Computed values

| Formula | Space group | Functional | Remark | Result |
|---|---|---|---|---|
| Mg₅As₃H | R3m | r²SCAN+rVV10 | - | net magnetic moment 0.00 μB per formula unit |
| RbZnFeF6 | Imma | PBE+U | - | net moment 0.00 μB per formula unit |
| Ru₂ScC₂ | P-3m1 | r²SCAN | - | net magnetic moment per formula unit 0.00 μB |
| Cs₃NiO₆ | P-1 | r²SCAN+U | the magnetic order is undecided | magnetic moment per formula unit 2.0 μB |
| KY2Bi20Cu12O24Se10 | Pmm2 | r²SCAN+rVV10 | the magnetic order is undecided | magnetic moment 0.92 μB/formula unit |
| zircon-type V₂ThPbO₈ | I-4m2 | r²SCAN | - | net moment 0.00 μB per formula unit |
| Zn₃CuRh₂U₃H₂ | P-62m | r²SCAN | - | magnetic moment 0.00 μB per formula unit |
| olivine-type MgCaGeO₄ | - | HSE06 | - | net moment per formula unit 0.00 μB |